First-principles data

| compound | space group | method | remark | result |
|---|---|---|---|---|
| MnOF2 | P6/mmm | r2SCAN+U | - | magnetic moment per formula unit 3.0 μB |
| YB2Br | I4/mmm | PBE | - | magnetic moment 0.00 μB/formula unit |
| calcium ferrate(IV) (CaFeO3) | Pnma | r2SCAN | the magnetic order is undecided | magnetic moment per formula unit 0.00 μB |
| BiNa2SbSe4 | P2/m | r2SCAN | - | total magnetic moment per formula unit 0.00 μB |
| potassium silver selenide KAgSe | P4/nmm | vdW-DF-cx | - | total spin moment 0.00 μB/formula unit |
| cesium gallium phosphide Cs2GaP | Fmmm | r2SCAN | - | net magnetic moment per f.u. 0.00 μB |
| intermetallic GdPd4In | F-43m | AM05+U | another spin order may be lower | magnetic moment 7.08 μB/formula unit |
| lead tungsten oxide PbW3O9 | P6/mmm | r2SCAN | - | magnetic moment 0.00 μB/formula unit |
| VTaO4 | Pmn21 | AM05+U | another spin order may be lower | total magnetic moment per formula unit 1.97 μB |
| Ga(OH)2Cl | Cc | r2SCAN | - | total spin moment 0.00 μB per formula unit |
| calcium yttrium ruthenium oxide Ca2YRuO6 | Pc | r2SCAN | - | net magnetic moment 0.00 μB per formula unit |
| neptunium(IV) oxide (NpO2) | Fm-3m | PBEsol | - | net magnetic moment 3.0 μB per formula unit |